First-principles data

r2SCAN meta-GGA predicts that Ag2BiSe2 (P-3m1) has a mass density of 7.91 g/cc, a formation energy ΔEcp relative to the most competing phases of 159 meV per atom, a cohesive energy (E_coh) of 2.71 eV atom⁻¹ and a DOS at EF of 0.35 per eV per atom.